Compound; Space group; Functional; Remark; Magnetic moment [μB/formula unit]
Ag4PtSe3; P21/c, monoclinic; r2SCAN+rVV10; -; 0.00
Cr3SnN; Pm-3m, cubic; HSE; -; 0.00
VInO3; R-3, rhombohedral; GGA-PBEsol; another spin order may be lower; 2.00
EuYAl6(BO3)8; C2, monoclinic; r²SCAN; -; 6.0
Mg2HfV; P4/m, tetragonal; r²SCAN; -; 0.00
TlAgHgTeSe; Cmc21, orthorhombic; r2SCAN+rVV10; -; 0.00
PuSF; P4/nmm, tetragonal; BEEF-vdW; -; 5.00
L12 Ni3Pt; Pm-3m; vdW-DF-cx; -; 2.28
ZnIn2Te4; I-4; GGA-PBEsol; -; 0.00
PbBiO4; P312, trigonal; r²SCAN; -; 0.00
Al2PbAs2S; P63mc; r²SCAN; -; 0.00
Fr2NaCeF6; Fm-3m, cubic; r2SCAN+U; -; 1.0